First-principles data

CuCsSe [Cmcm, #63], -1.2% strain applied along the [100] axis
functional: PBE0+SOC
calculated band gap Eg: 3.40 eV